DFT-r2SCAN run on LaCoNiAs2 in P4/nmm, tetragonal finished: lightness (L*) = 73, CIELAB a* = -4, CIELAB b* = 2, CIELAB chroma C* = 4
DFT-r2SCAN run on La2Mg2Ru in C2/c, monoclinic finished: lightness (L*) = 78, CIELAB a* = 0.00, CIELAB b* = -2, CIELAB chroma C* = 2
DFT-r2SCAN run on WRu3 in Pm-3m finished: lightness (L*) = 85, CIELAB a* = -2, CIELAB b* = 0.00, CIELAB chroma C* = 2
DFT-r2SCAN run on Sr3Rh7Zn2 in R-3m finished: lightness (L*) = 85, CIELAB a* = 1, CIELAB b* = 5, CIELAB chroma C* = 5
r2SCAN+U+rVV10 run on Fr2VI6 in R-3m, rhombohedral finished: lightness (L*) = 44, CIELAB a* = -7, CIELAB b* = -6, CIELAB chroma C* = 9
DFT-r2SCAN run on Ca3La3Si4 in Amm2 finished: lightness (L*) = 75, CIELAB a* = 0.00, CIELAB b* = 0.00, CIELAB chroma C* = 0.00
DFT-r2SCAN run on MnCoCuGa in F-43m, cubic finished: lightness (L*) = 78, CIELAB a* = -8, CIELAB b* = 22, CIELAB chroma C* = 23
DFT-r2SCAN run on ScZr2Cu2 in P4/mbm finished: lightness (L*) = 76, CIELAB a* = 0.00, CIELAB b* = 13, CIELAB chroma C* = 13